La$_{8}$Ir$_{5}$Ag (I$\bar{4}$, tetragonal)
functional: r²SCAN, harmonic
ω$_{upper}$/ω$_{lower}$ of the lowest phonon gap (r2SCAN, 1 if none): 1
zero-point energy (r2SCAN): 15.1 meV/atom
vibrational entropy S$_{vib}$ at 298 K (r2SCAN): 713 J/(mol K)

TiAg2In (F-43m)
functional: PBEsol+DMFT
Sommerfeld constant: 9.612 mJ/(mol K²)

WMoO4 (Imm2)
functional: PBEsol+DMFT
Sommerfeld constant: 7.842 mJ/(mol K²)

RuRhPt$_{2}$ (P4mm, tetragonal)
functional: DFT-r2SCAN
energy above the convex hull: 0.0 meV/atom
cohesive energy: 5.82 eV/atom
total DOS at the Fermi energy: 0.85 per eV per atom
bare linear specific-heat coefficient γ$_{b}$: 8.00 mJ/(mol K²)
mass density: 17.09 g/cm^3
formation enthalpy with spin-orbit coupling: -0.037 eV/atom

Co$_{4}$ZnGa$_{3}$ (P4/mmm, tetragonal)
functional: PBEsol+DMFT
Sommerfeld constant: 9.784 mJ/(mol K²)

diamond (C)
functional: DFT-r2SCAN
constant-volume heat capacity (Cv, 50 K): 0.0 J/(mol K)
constant-volume heat capacity (Cv, 100 K): 0.2 J/(mol K)
constant-volume heat capacity (Cv, 200 K): 2.3 J/(mol K)
constant-volume heat capacity (Cv, 298 K): 6.0 J/(mol K)
constant-volume heat capacity (Cv, 600 K): 15.9 J/(mol K)
constant-volume heat capacity (Cv, 1000 K): 21.0 J/(mol K)
expt.: heat capacity 6.01 J/(mol K) (diamond, 293 K)

La$_{2}$CuAl$_{3}$ (P6$_{3}$/mmc, hexagonal)
functional: DFT-r2SCAN
energy above the convex hull: 37 meV/atom
cohesive energy: 4.19 eV/atom
total DOS at the Fermi energy: 0.51 per eV per atom
bare linear specific-heat coefficient γ$_{b}$: 7.14 mJ/(mol K²)
mass density: 5.48 g/cm^3

K3MnPu2Se6 (C2/m)
functional: r²SCAN+rVV10
energy above the convex hull: 27 meV/atom
cohesive energy: 4.05 eV/atom
total DOS at the Fermi energy: 0.29 per eV per atom
bare linear specific-heat coefficient γ$_{b}$: 8.2 mJ/(mol K²)
mass density: 5.57 g/cm^3
formation enthalpy with spin-orbit coupling: -1.560 eV/atom

YNiZnGe$_{2}$ (I$\bar{4}$m2, tetragonal)
functional: DFT-r2SCAN
energy above the convex hull: 22 meV/atom
cohesive energy: 4.19 eV/atom
total DOS at the Fermi energy: 0.22 per eV per atom
bare linear specific-heat coefficient γ$_{b}$: 2.60 mJ/(mol K²)
mass density: 7.10 g/cm^3

Fe$_{5}$Ni$_{3}$ (Fmmm, orthorhombic)
functional: DFT-r2SCAN
energy above the convex hull: 54 meV/atom
cohesive energy: 4.69 eV/atom
total DOS at the Fermi energy: 0.64 per eV per atom
bare linear specific-heat coefficient γ$_{b}$: 12.00 mJ/(mol K²)
mass density: 8.29 g/cm^3

Sc$_{8}$CAs$_{3}$Te$_{4}$ (R$\bar{3}$m, rhombohedral)
functional: DFT-r2SCAN
energy above the convex hull: 48 meV/atom
cohesive energy: 4.96 eV/atom
total DOS at the Fermi energy: 0.45 per eV per atom
bare linear specific-heat coefficient γ$_{b}$: 16.8 mJ/(mol K²)
mass density: 5.26 g/cm^3
formation enthalpy with spin-orbit coupling: -1.365 eV/atom

V$_{4}$Rh$_{3}$Pt$_{2}$ (C2/m, monoclinic)
functional: DFT-r2SCAN
energy above the convex hull: 57 meV/atom
cohesive energy: 5.64 eV/atom
total DOS at the Fermi energy: 0.78 per eV per atom
bare linear specific-heat coefficient γ$_{b}$: 16.47 mJ/(mol K²)
mass density: 11.97 g/cm^3
formation enthalpy with spin-orbit coupling: -0.485 eV/atom

Mg$_{2}$ZnTe$_{3}$ (Cc, monoclinic)
functional: r²SCAN+rVV10
constant-volume heat capacity (Cv, 50 K): 58.8 J/(mol K)
constant-volume heat capacity (Cv, 100 K): 101.4 J/(mol K)
constant-volume heat capacity (Cv, 200 K): 133.2 J/(mol K)
constant-volume heat capacity (Cv, 298 K): 141.6 J/(mol K)
constant-volume heat capacity (Cv, 600 K): 147.6 J/(mol K)
constant-volume heat capacity (Cv, 1000 K): 148.8 J/(mol K)

MnGe2Se4 (R-3m)
functional: r²SCAN+rVV10
constant-volume heat capacity (Cv, 50 K): 63.7 J/(mol K)
constant-volume heat capacity (Cv, 100 K): 124.6 J/(mol K)
constant-volume heat capacity (Cv, 200 K): 158.9 J/(mol K)
constant-volume heat capacity (Cv, 298 K): 167.3 J/(mol K)
constant-volume heat capacity (Cv, 600 K): 172.9 J/(mol K)
constant-volume heat capacity (Cv, 1000 K): 173.6 J/(mol K)

NiPdZnGa (P4mm)
functional: DFT-r2SCAN
energy above the convex hull: 56 meV/atom
cohesive energy: 3.71 eV/atom
total DOS at the Fermi energy: 0.41 per eV per atom
bare linear specific-heat coefficient γ$_{b}$: 3.92 mJ/(mol K²)
mass density: 9.61 g/cm^3

LaScNi$_{2}$P$_{2}$ (P$\bar{3}$m1, trigonal)
functional: DFT-r2SCAN
energy above the convex hull: 22 meV/atom
cohesive energy: 5.26 eV/atom
total DOS at the Fermi energy: 0.34 per eV per atom
bare linear specific-heat coefficient γ$_{b}$: 4.80 mJ/(mol K²)
mass density: 6.01 g/cm^3

IrPt$_{4}$Cu$_{3}$ (I4/mmm, tetragonal)
functional: DFT-r2SCAN
energy above the convex hull: 50 meV/atom
cohesive energy: 5.29 eV/atom
total DOS at the Fermi energy: 0.51 per eV per atom
bare linear specific-heat coefficient γ$_{b}$: 9.68 mJ/(mol K²)
mass density: 17.49 g/cm^3
formation enthalpy with spin-orbit coupling: -0.091 eV/atom

Fe2Co (P4/mmm)
functional: DFT-r2SCAN
energy above the convex hull: 1 meV/atom
cohesive energy: 4.85 eV/atom
total DOS at the Fermi energy: 0.38 per eV per atom
bare linear specific-heat coefficient γ$_{b}$: 2.67 mJ/(mol K²)
mass density: 8.22 g/cm^3

NH$_{4}$Co(HCO$_{2}$)Cl$_{2}$ (C2/c, monoclinic)
functional: r²SCAN+U+rVV10
constant-volume heat capacity (Cv, 50 K): 38 J/(mol K)
constant-volume heat capacity (Cv, 100 K): 92 J/(mol K)
constant-volume heat capacity (Cv, 200 K): 143 J/(mol K)
constant-volume heat capacity (Cv, 298 K): 164 J/(mol K)
constant-volume heat capacity (Cv, 600 K): 206 J/(mol K)
constant-volume heat capacity (Cv, 1000 K): 241 J/(mol K)

Ho(SH)S (P2$_{1}$/m, monoclinic)
functional: r²SCAN, harmonic, at constant volume
molar heat capacity at constant volume at 298 K (harmonic, r²SCAN): 80.0 J/(mol K)

SrCoSi$_{2}$ (Cmcm, orthorhombic)
functional: DFT-r2SCAN
energy above the convex hull: 44 meV/atom
cohesive energy: 4.43 eV/atom
total DOS at the Fermi energy: 0.42 per eV per atom
bare linear specific-heat coefficient γ$_{b}$: 4.00 mJ/(mol K²)
mass density: 4.64 g/cm^3

YRh (P21/m)
functional: PBEsol+DMFT
Sommerfeld constant: 0.876 mJ/(mol K²)

HfZrB4 (P6/mmm)
functional: PET-OMAD-S (machine-learned potential)
min. optical phonon freq. at Γ (imag. as negative): 175.8 cm^-1
orientation-averaged linear thermal expansion coefficient α$_{L}$(300 K): 5.172 ×10⁻⁶ K⁻¹
linear thermal expansivity normal to the c-axis at 300 K: 3.275 ×10⁻⁶ K⁻¹
linear expansion coefficient α$_{∥c}$ at 300 K: 8.966 ×10⁻⁶ K⁻¹
average Grüneisen parameter at 300 K: 1.228
constant-pressure heat capacity at 300 K: 100.68 J/(mol K)

Mg$_{8}$PdCu$_{2}$ (Immm, orthorhombic)
functional: DFT-r2SCAN
energy above the convex hull: 62 meV/atom
cohesive energy: 2.47 eV/atom
total DOS at the Fermi energy: 0.34 per eV per atom
bare linear specific-heat coefficient γ$_{b}$: 8.7 mJ/(mol K²)
mass density: 3.52 g/cm^3

Ho2Fe6BC3 (P-6m2)
functional: PBEsol+DMFT
Sommerfeld constant: 39.43 mJ/(mol K²)

MgCdGe2P4 (I-4)
functional: DFT-r2SCAN
equilibrium volume at 300 K: 22.39 Å³/atom
crystal density (300 K): 3.76 g/cm^3
static bulk modulus: 72 GPa
0 K bulk modulus: 71 GPa
300 K bulk modulus: 71 GPa
isobaric heat capacity at 300 K: 176.0 J/(mol K)

Cs$_{2}$GaSb$_{2}$ (Pnma, orthorhombic)
functional: r²SCAN+rVV10
constant-volume heat capacity (Cv, 50 K): 79.5 J/(mol K)
constant-volume heat capacity (Cv, 100 K): 105.5 J/(mol K)
constant-volume heat capacity (Cv, 200 K): 118.5 J/(mol K)
constant-volume heat capacity (Cv, 298 K): 122.0 J/(mol K)
constant-volume heat capacity (Cv, 600 K): 124.0 J/(mol K)
constant-volume heat capacity (Cv, 1000 K): 124.5 J/(mol K)

H$_{2}$V$_{2}$O$_{5}$ (C2/m, monoclinic)
functional: PBEsol+DMFT
Sommerfeld constant: 47.484 mJ/(mol K²)

La3Nb8O24 (C2/m)
functional: DFT-r2SCAN
energy above the convex hull: 12 meV/atom
cohesive energy: 6.90 eV/atom
total DOS at the Fermi energy: 0.08 per eV per atom
bare linear specific-heat coefficient γ$_{b}$: 6.7 mJ/(mol K²)
mass density: 5.22 g/cm^3

LaPdGeN (P4/nmm, tetragonal)
functional: DFT-r2SCAN
energy above the convex hull: 0.0 meV/atom
cohesive energy: 5.21 eV/atom
total DOS at the Fermi energy: 0.41 per eV per atom
bare linear specific-heat coefficient γ$_{b}$: 3.84 mJ/(mol K²)
mass density: 7.85 g/cm^3

MgZnIn14 (P4/mmm)
functional: DFT-r2SCAN
cohesive energy: 2.29 eV/atom
total DOS at the Fermi energy: 0.36 per eV per atom
bare linear specific-heat coefficient γ$_{b}$: 13.6 mJ/(mol K²)
mass density: 7.02 g/cm^3

ScRhPdSn (F-43m)
functional: DFT-r2SCAN
energy above the convex hull: 44 meV/atom
cohesive energy: 5.08 eV/atom
total DOS at the Fermi energy: 0.58 per eV per atom
bare linear specific-heat coefficient γ$_{b}$: 5.44 mJ/(mol K²)
mass density: 9.13 g/cm^3
formation enthalpy with spin-orbit coupling: -0.866 eV/atom